Calculated properties

Q: What does DFT (LDA) give for Ir5Pt3 (space group #123)?
A: The volume is 14.2 Å³ per atom.

Q: What does DFT (r2SCAN) give for a (001)-oriented YIrSi surface (space group #62) (top layer Y, then Si)?
A: The tensile surface stress τ averaged over in-plane directions is 2.4 N/m.

Task: estimate the r²SCAN+D3(BJ) result for LaZnAl2Ga (space group #107) (fixed LaZnAl2Si cell).
Answer: calculated band-gap energy 0.00 eV

Task: estimate the DFT (r2SCAN) result for Gd2O2(SO4) (space group #15).
Answer: net spin moment 0.00 Bohr magnetons per atom

Q: What does r²SCAN with HSE06 band edges give for cerium replacing strontium (Ce_Sr) in SrWON2 (space group #1) (Wyck. 1a, frac. coords. 0.74 0.77 0.75) (remark: further charges may be stable)?
A: The number of unpaired electrons in the +2 charge state is 0.00 and the number of unpaired electrons in the +1 charge state is 1.

Q: What does DFT (r2SCAN) give for K2AcIO6 (space group #225)?
A: The E_f is -1.84 eV atom⁻¹.

Task: estimate the DFT (r2SCAN) result for Sr2Ca3 (space group #43).
Answer: mass density 2.02 g/cm³

Q: What does DFT (r2SCAN) give for magnesium tantalate (space group #12)?
A: The E_f is -3.08 eV atom⁻¹.

Q: What does r²SCAN+rVV10 give for amorphous silicon-nitrogen-oxygen-hydrogen (30 at.% Si, 25 at.% N, 10 at.% O and 35 at.% H, density 2.206 g/cm³) (remark: a learned potential made the glass)?
A: The minimum thermal conductivity κ_min at 300 K from the Cahill model is 1.3 W/m-K, the Cahill–Pohl κ_min in the high-temperature limit is 1.6 W/m-K, the longitudinal acoustic (LA) sound velocity v_LA is 6.69 km s⁻¹ and the shear wave speed is 3.73 km s⁻¹.

Q: What does PET-MAD-S 1.6 (machine-learned potential) give for calcium tungstate (space group #88) (under +2.25% shear between [110] and [001])?
A: The E(ε) − E(0) is 0.683 meV atom⁻¹ and the shearing stress is 0.754 GPa.

Task: estimate the r²SCAN+rVV10 result for R-3m RbNdS2(0001) on Fd-3m C(111).
Answer: minimum distance across the interface d_min 3.05 Å

Task: estimate the DFT (r2SCAN) result for the (010) surface of YNi (space group Cmcm) (no spin).
Answer: surface formation energy 0.94 J/m2

Q: What does r²SCAN+U shifted to the HSE06 gap give for Fe2GeO4 (space group I41/a)?
A: The α at 589 nm (direct transitions only) is 0.00 per μm and the maximum theoretical PV efficiency for a 0.5-micrometer-thick absorber (direct absorption only) is 3.1 %.

Task: estimate the hybrid DFT (HSE06) result for iron replacing vanadium (Fe_V) in beta-silver metavanadate (space group #8) (Wyck. 2a, frac. coords. 0.42 0 0.64) (remark: further charges may be stable).
Answer: E(0/-1) - E_VBM 0.71 eV, E_CBM - E(0/-1) 2.14 eV, E(-1/-2) - E_VBM 1.52 eV, E_CBM - E(-1/-2) 1.33 eV, E(-2/-3) - E_VBM 2.23 eV and E_CBM - E(-2/-3) 0.62 eV

Q: What does r²SCAN+rVV10 with HSE06 band edges give for Zr vacancy in Hf3ZrS8 (space group R-3m) (in the growth that favours it most)?
A: The defect formation energy with E_F halfway between the VBM and CBM is 3.63 eV.

Task: estimate the DFT (r2SCAN) result for TiFeRuGe (space group F-43m).
Answer: energy above the hull (EAH) 84 meV atom⁻¹, E_coh 5.37 eV atom⁻¹ and mass density 8.94 g/cm³

Q: What does r²SCAN+rVV10 give for Hg3MnTe4 (space group #215)?
A: The energy above the hull (EAH) is 13 meV atom⁻¹, the E_coh is 2.21 eV atom⁻¹, the mass density is 7.18 g/cm³ and the spin-orbit-corrected formation energy per atom is -0.260 eV atom⁻¹.

Task: estimate the DFT (r2SCAN) result for BaNi2Zn (space group #166).
Answer: plasma frequency ω_p 4.66 eV, rms Fermi velocity ⟨v_F²⟩^(1/2) 5.22 ×10⁵ m/s, resistivity–mean free path product (ρλ) 12.3 ×10⁻¹⁶ Ω m², ħω_p,min 2.53 eV, maximum plasma energy ħω_p 5.42 eV and product of resistivity and electron mean free path along the most favourable axis 9.26 ×10⁻¹⁶ Ω m²

Task: estimate the r²SCAN+U shifted to the HSE06 gap result for AgCuCrF6 (space group #15).
Answer: refractive index in the long-wavelength limit 1.60, high-frequency dielectric constant 2.57, n(589 nm) 1.64, long-wavelength refractive-index anisotropy 0.081, birefringence value (Δn) at λ = 589 nm 0.110 and Abbe number V_d 17

Task: estimate the r²SCAN+rVV10 result for KRaTaS4 (space group #11).
Answer: ⟨q_Bader⟩(K) 0.85 e, ⟨q_Bader⟩(Ra) 1.54 e, ⟨q_Bader⟩(Ta) 2.03 e and ⟨q_Bader⟩(S) -1.11 e

Task: estimate the DFT (r2SCAN) result for LaIr2Ga5 (space group #71).
Answer: principal component of the electric field gradient at the lanthanum site 14.8 ×10²¹ V/m², EFG asymmetry parameter η at the La site 0.21, magnitude of the La quadrupole coupling constant 73.7 MHz and highest ν_NQR(La) 15.7 MHz

Q: What does r²SCAN+rVV10 with HSE06 band edges give for YbHg (110) on an InGaSb2 (112) [zincblende (110)] substrate (remark: this method failed a lab check: a barrier's change between two metals on one substrate)?
A: The electron barrier height is 0.06 eV and the hole barrier height is 0.05 eV.

Task: estimate the DFT (r2SCAN) result for FeCoP (space group P4/nmm).
Answer: imaginary part of the dielectric constant due to interband transitions at 0.5 eV 41, imaginary part of the dielectric constant due to interband transitions at 0.75 eV 27, imaginary part of the dielectric constant due to interband transitions at 1 eV 24, imaginary part of the dielectric constant due to interband transitions at 1.25 eV 28, imaginary part of the dielectric constant due to interband transitions at 1.5 eV 35 and imaginary part of the dielectric constant due to interband transitions at 2 eV 27

Q: What does DFT (r2SCAN) give for Zn5TeS4 (space group #119)?
A: The rigidity modulus is 33 GPa and the elastic modulus is 85 GPa.